Calculated properties

La₈Ge₃Sb₃ (C2) by r²SCAN+rVV10 -> magnetic moment 0.13 μB per atom